Computed values

Formula; Symmetry; Method; Remark; Distance to the convex hull [meV atom⁻¹]; Mass density [g cm⁻³]
Nd2MoO10Se2; No. 2; r²SCAN; 4f levels left out; 0.0; 5.32